Co4Au5 (I4/mmm) by EAM (force field) (remark: doubtful: it relaxed to a cell whose proportions differ from the given one's by over 8%) → volume per atom 14.4 Å³ per atom
trigonal Cd3 Se2 Te1 (P3m1, trigonal) by PET-OMAD-S (machine-learned potential) → volume per atom 30.1 Å³ per atom
rhombohedral Ca2 Cl1 P1 (R3̄m, rhombohedral) by r2SCAN+rVV10 → volume per atom 25.0 Å³ per atom
trigonal Ir1 Ru3 (P3m1, trigonal), -3.6% biaxial strain in the (0001) plane by PET-OMAD-S (machine-learned potential) → volume per atom 12.8 Å³ per atom
stannite copper cadmium germanium selenide, +0.8% uniaxial strain along [100] by r2SCAN → volume per atom 23.1 Å³ per atom
orthorhombic Au3 Cu1 In1 (Pmmn, orthorhombic) by r2SCAN → volume per atom 18.4 Å³ per atom
Mg3PtAg2 (P-3m1) by r2SCAN → volume per atom 17.1 Å³ per atom
InₓAl₁₋ₓSb (x = 0.622) (F4̄3m, cubic), chemically disordered alloy by r2SCAN+rVV10 → volume per atom 32.4 Å³ per atom
SiAs2Se4 (Pccm) by rev-vdW-DF2 → volume per atom 26.7 Å³ per atom
tetragonal Ca1 Cl2 Cu2 O4 Sr2 (I4/mmm, tetragonal) by r2SCAN+U → volume per atom 15.4 Å³ per atom
Mg5Pd2Au (Pbam) by r2SCAN → volume per atom 17.5 Å³ per atom
Ga2S2Te (I41md) by PET-MAD-S 1.6 (machine-learned potential) → volume per atom 25.9 Å³ per atom